With r²SCAN+DMFT at 600 K with a fixed double counting, paramagnetic, we obtain for ZrNi4Sn [F-43m] a paramagnet's gap by DMFT of 0.0 eV, a mass enhancement by DMFT of 1.38, an instantaneous local moment by DMFT of 1 μB and a lasting local moment by DMFT of 0.11 μB.